Computed values

CdGa2GeAs4 (I-42m)
functional: PBEsol
volume of the unit cell (16 atoms): 383.8 Å³
volume per atom: 23.99 Å³

KTbTe4 (No. 125)
functional: PBE
volume of the unit cell (12 atoms): 420.4 Å³